Computed values

When tetragonal VNiPt6 in P4/mmm, #123 is calculated with r2SCAN meta-GGA, the average V Bader charge is 1.45 e, the average Ni Bader charge is 0.51 e and the average Pt Bader charge is -0.33 e. We ran GAM on the (001) surface of CaNi4Sn6 in I-42m (4.7 Å film) (remark: doubtful: it includes the strain energy of another functional's geometry) and found that its specific surface energy is 0.59 J/m². When I4/mmm Pt2Si(101) on Im-3m Mo(110) is calculated with r2SCAN+rVV10, the work of separation (WoS) is 3.78 J/m², the shortest film–substrate distance is 2.58 Å and the work function difference (film minus the substrate) is 0.33 eV. We ran r2SCAN meta-GGA on orthorhombic NdVO3 (remark: 4f moments left out) and found that its largest site-resolved magnetic moment is 1.46 Bohr magnetons, its magnetisation μ0M is 0.00 T and its lowest energy among non-FM spin configurations, referenced to FM is -35 meV per magnetic atom. We ran HSE06+D3 on monoclinic AgIn2AsTe2 in Cc, #9 and found that its calculated minimum direct band gap is 0.76 eV, its calculated Eg (with SOC) is 0.57 eV, its mass per unit volume is 6.03 g/cm3 and its energy above the convex hull of competing phases is 37 meV atom⁻¹. We ran r2SCAN meta-GGA on orthorhombic Zr3RhPt2ZnIn2 in Amm2, #38 (remark: metallic, and in good metals electrons carry most of the heat) and found that its bulk-to-shear modulus ratio is 3.23, its longitudinal elastic wave velocity (vl) is 4.38 km s⁻¹, its speed of sound (transverse waves) is 2.05 km s⁻¹, its Debye velocity is 2.31 km s⁻¹, its TD is 259 K and its lower limit of lattice thermal conductivity is 0.67 W/mK. When monoclinic Ta3NbAs2P2 in Cm, #8 is calculated with PET-MAD-S 1.6 (machine-learned potential), the GH is 101.6 GPa, the E_VRH is 252.5 GPa, the highest Γ-point phonon frequency of the simulation cell is 391.4 1/cm, the mixing energy relative to Nb2AsP and Ta2AsP in the Cm structure is -1.106 meV atom⁻¹, the Poisson's ratio νH in the Hill approximation is 0.243 and the vL (polycrystal) is 5.313 km s⁻¹. We ran r2SCAN meta-GGA on orthorhombic LaHf2Sn in Cmcm, #63 and found that its occupation n_5d per La atom is 2.1, its mean energy of the filled lanthanum 5d states measured from the Fermi level is -1.33 eV, its occupation n_4f per La atom is 0.1, its mean energy of the filled lanthanum 4f states measured from the Fermi level is -1.07 eV, its occupation n_5d per Hf atom is 2.9 and its mean energy of the filled hafnium 5d states measured from the Fermi level is -1.45 eV. When orthorhombic YPd2Ge in Pnma, #62 is calculated with r2SCAN meta-GGA, the minimum Pd–Ge interatomic distance is 2.52 Å and the minimum Y–Ge interatomic distance is 3.00 Å. We ran r2SCAN meta-GGA on a neutral tin antisite on the indium site (Sn_In) in tetragonal SrAgIn2Sn in I4mm, #107 (25-atom cell) and found that its DOS near EF (about ±0.4 eV) is 0.245 states/eV per atom. We ran r2SCAN+rVV10 on the (100) facet of monoclinic SrSbAs in P2_1/m, #11 (top layer Sr, then Sb) and found that its average surface stress (fxx + fyy)/2 (positive in tension) is -0.1 N/m. We ran r2SCAN+rVV10 with HSE06 band edges on NaYS2(0001) [R-3m] on GeTe(11-20) [R3m] and found that its barrier height for electrons going from the substrate to the film is 2.58 eV.